Calculated properties

Q: What does HSE06 give for copper scandium tin sulfide (CuScSnS3) in #63?
A: The calculated Eg^dir is 2.18 eV, the calculated band-gap energy (incl. SOC) is 1.54 eV and the calculated minimum direct band gap with spin-orbit coupling is 2.17 eV.

Q: What does r²SCAN give for zirconium cobalt silicide (Zr2CoSi2) in #12 (uniaxial [100] strain of -3%) (remark: without LO-TO splitting)?
A: The highest-frequency Γ mode without LO–TO splitting is 424 1/cm.

Q: What does GGA-PBEsol give for the Y-Al compound Y3Al in #221?
A: The volume is 26.2 A^3/atom.

Task: estimate the r²SCAN result for the Ba-Rh-Ga compound BaRhGa2 in #59.
Answer: principal EFG component Vzz at the Ba site 10.6 ×10²¹ V/m², EFG asymmetry (Ba) 0.90, unsigned quadrupole coupling constant (QCC) of Ba 60.6 MHz, highest ν_NQR(Ba) 34.1 MHz, principal EFG component Vzz at the Rh site 2.82 ×10²¹ V/m² and EFG asymmetry (Rh) 0.77